DFT results

compound & symmetry & functional & net spin moment [Bohr magnetons per atom] \\
\hline
orthorhombic WCr11Si24 & F222, no. 22 & r²SCAN & 0.00 \\
delta-manganese(II) orthogermanate & - & r²SCAN+U & 0.00 \\